First-principles data

Q: What does r2SCAN+D3(BJ) give for Ti3C2As (space group P63/mmc)?
A: The volume of the conventional unit cell is 144.0 Å³ and the number of atoms in the cell is 12.

Q: What does MACE-MPA-0 (machine-learned potential) give for Ta4Ru2NiPdSn4 (space group I-4, no. 82)?
A: The unit cell volume is 464.2 Å³, the number of atoms in the cell is 24 and the volume per atom is 19.34 Å³.